| Crystal | Space group | Case | Theory | Remark | Result |
|---|---|---|---|---|---|
| SmOBr (samarium oxide bromide) | P4/nmm | - | r2SCAN+rVV10 | - | cV(298 K) 0.266 J g⁻¹ K⁻¹ |
| IrIBr6 | C2/m | - | r2SCAN+rVV10 | - | interband contribution to ε2 at 3 eV 4.1; interband contribution to ε2 at 5 eV 2.5 |
| cubic perovskite TlNiF3 | Pm-3m | -1% biaxial strain in the (110) plane | MACE-MPA-0 (machine-learned potential) | - | ΔE vs. the undeformed cell 1.142 meV atom⁻¹; mean in-plane normal stress in the tension-positive convention -1.301 GPa |
| GdFe3B2 | P6/mmm | - | r2SCAN | - | atomic volume 11.6 A^3/atom |
| HfTiMoNi | P4mm | - | PBEsol | - | min. optical phonon freq. at Γ (imag. as negative) 95.73 cm-1; phonon-limited in-plane resistivity ρab at 300 K 24.16 uOhm cm; phonon-limited electrical resistivity ρc at 300 K 31.05 uOhm cm; λ 0.490; average distance an electron travels between collisions at 300 K 4.420 nm |
| Cr3Si-type Nb3Si | - | +1% uniaxial deformation along [110], cell otherwise fixed | PBEsol | - | density of states within about 0.2 eV of the Fermi energy 1.333 states/eV per atom; ΔE vs. the undeformed cell 1.589 meV atom⁻¹; σ (uniaxial, tension positive) 2.948 GPa |
| Hf2WAl2Ga | C2/m | +6.75% [001]/[010] shear strain | r2SCAN | - | density of states within about 0.2 eV of the Fermi energy 0.564 states/eV per atom; ΔE vs. the undeformed cell 22.62 meV atom⁻¹; shear stress 6.168 GPa |
| C12H9Ag3As2N2O12 | P-1 | - | r2SCAN+rVV10 | - | bulk/shear modulus ratio 3.51; speed of sound (longitudinal) 3.43 km/s; S-wave velocity VS 1.56 km/s; average sound velocity 1.75 km/s; Debye temperature (ΘD) 234 K; minimum lattice thermal conductivity 0.73 W/(m K) |
| SiAsSe3 | R-3 | (01-18) surface, ending in Se over Se, As (out of SiAs), Si (out of SiAs), Se, Se and Se | r2SCAN+rVV10 | - | outward shift δz of outer Se atoms with respect to mid-slab -0.35 Å |
| BiSbSeBr | R-3m | - | r2SCAN+rVV10 | - | magnetization M 0.00 μ_B/atom |
| TeS7Br2 | Pnma | - | r2SCAN+rVV10 | - | energy separation ΔE to the next valence band 0.00 eV |
| Ce4B4At5 | C2/m | - | r2SCAN+rVV10 | - | energy above hull (E_hull) 0.0 meV atom⁻¹; density 6.60 g cm⁻³ |
| chalcopyrite copper aluminum selenide (102) | - | outermost layer CuAlSe2, subsurface CuAlSe2 | r2SCAN | - | filled surface-state level above Ev 0.21 eV; onset of empty surface states below the bulk CB edge 0.40 eV; tensile surface stress τ averaged over in-plane directions 0.5 N/m |
| Nb4AuSiC2 | P-6m2 | - | r2SCAN | - | Si-site Vzz -5.05 ×10²¹ V/m²; Si-site field-gradient asymmetry parameter 0.00; C-site field-gradient asymmetry parameter 0.00 |
| Ca2FeVO6 | P21/c | - | r2SCAN+U | - | K0 183 GPa |
| Ba2Pt4Ga3Ge | P-4m2 | - | r2SCAN | - | ħω_p 4.16 eV; vF,rms 5.09 ×10⁵ m/s; λ × ρ0 15.9 ×10⁻¹⁶ Ω m²; lowest free-carrier plasma energy 2.05 eV; ωp,max 4.88 eV; resistivity–mean free path product along the best axis 11.7 ×10⁻¹⁶ Ω m² |
| Cs2TlVF6 | R-3m | - | r2SCAN+U and HSE06 | - | maximum polar-mode LO frequency ωLO 551 cm-1 |
| PbTe | P63/mmc | temperature: 300, bands: hse06, carriers: holes, doping: 19 | AMSET without the carriers' screening of phonons (r2SCAN's bands fitted to HSE06's, with spin-orbit coupling) | - | AMSET-predicted Seebeck coefficient α at nh = 10¹⁹ cm⁻³ and T = 300 K 50 μV K⁻¹; p-type PF_max (AMSET, 300 K) 1.5 μW/(cm K²); maximum p-type power factor along the best axis at 300 K from AMSET 1.9 μW/(cm K²); best-to-worst-axis S²σ ratio at 300 K from AMSET, at the hole concentration that maximises the best-axis S²σ 3.5; peak p-type ZT at 300 K with an assumed lattice thermal conductivity 0.04 |
| C14H10Br2HgN4S2 | C2/c | - | r2SCAN+SOC | - | spin-orbit-induced spin splitting in the valence band 0.00 meV; valence-band linear Rashba/Dresselhaus spin-splitting coefficient 0.00 eV Å; conduction-electron spin splitting 0.00 meV; k-linear conduction-band spin-splitting coefficient 0.00 eV Å |
| SrPdSi | P2_1/c | - | r2SCAN | - | optical dielectric constant (real part, 633 nm) -3.5; absorptive part ε2 of the complex permittivity for 633 nm light 16 |
| C14H8N2 | P2_1/c | - | r2SCAN+rVV10 | - | electron band mass 3.40 m0 |
| TmCr2Mn2Fe8 | Immm | - | PBE | - | unit cell dimension a 4.688 Å; unit cell dimension b 8.265 Å; unit-cell parameter c 8.341 Å |
| Heusler Co2MnSi (100) | Fm-3m | outermost layer MnSi, subsurface 2 Co and, on the other side, outermost layer 2 Co, subsurface MnSi | r2SCAN | - | mean surface energy γ 2.63 J m⁻²; tensile surface stress averaged over both faces and all in-plane directions 3.1 N/m |
| NiSi3P4 | I-42m | CB electrons | HSE06+SOC | - | Seebeck coefficient at 600 K and a carrier concentration of 1e+18 cm⁻³ -644 μV K⁻¹; Seebeck coefficient at 600 K and a carrier concentration of 1e+19 cm⁻³ -447 μV K⁻¹; Seebeck coefficient at 600 K and a carrier concentration of 1e+20 cm⁻³ -253 μV K⁻¹; Seebeck coefficient at 600 K and a carrier concentration of 1e+21 cm⁻³ -92 μV K⁻¹ |
| C13H10CuN2O4 | P2_1 | - | r2SCAN+rVV10 | - | C 2p orbital occupancy per atom 2.6; VBM-referenced center of mass of the occupied C 2p partial DOS -5.26 eV; O 2p orbital occupancy per atom 4.7; VBM-referenced center of mass of the occupied O 2p partial DOS -4.24 eV |
| Sr2GeO4 | Fddd | F on O's site | r2SCAN with HSE06 band edges | - | (+/-) level relative to the valence band maximum 3.74 eV; (+/-) level's depth below the conduction band minimum 1.49 eV |
| Cu<sub>2</sub>MgSiTeSe<sub>3</sub> | Cm | Dy incorporated on the Cu sublattice, at the defect's most favorable μ limit | r2SCAN with HSE06 band edges | further charges may be stable | defect formation energy E^f for a mid-gap Fermi level 3.23 eV |
| HfZrMoZn | P4mm | - | HSE06 | - | formation energy from the elements -0.17 eV per atom |
| TaTi2N3 | P6_3mc | at the lattice parameters of TaW2N3 | HSE06 | - | theoretical VBM–CBM gap 0.00 eV |
| KTlO2 | R-3m | - | r2SCAN | - | energy above hull (E_hull) 0.0 meV atom⁻¹; cohesive energy (E_coh) 3.34 eV per atom; density 7.28 g cm⁻³; formation energy E_f calculated with spin–orbit coupling (SOC) -1.158 eV per atom |
| Sn4Te3S | P2/c | - | HSE06 | - | theoretical VBM–CBM gap 0.15 eV |
| Co2RhNi2Al5 | Amm2 | +1% biaxial strain in the (010) plane | PET-OMat-S (machine-learned potential) | - | ΔE vs. the undeformed cell 2.498 meV atom⁻¹; mean in-plane normal stress in the tension-positive convention 3.202 GPa |